Computed values

We ran DFT (r2SCAN) on orthorhombic Rh3Pt3Sn2 (Pmmm, #47) and found that its electrons per atom (filled shells, Rh 4d) is 8.3, its band centre from the Fermi level (filled shells, Rh 4d) is -2.38 eV, its electrons per atom (filled shells, Pt 5d) is 8.9, its band centre from the Fermi level (filled shells, Pt 5d) is -3.50 eV, its electrons per atom (filled shells, Sn 5s) is 1.4 and its band centre from the Fermi level (filled shells, Sn 5s) is -7.81 eV. When orthorhombic CaTa2O6 (Pnma, #62) is calculated with hybrid DFT (HSE06), the calculated band gap is 5.15 eV. Experiment gives CaTa2O6 (phase not stated) a band gap of 4.0 eV.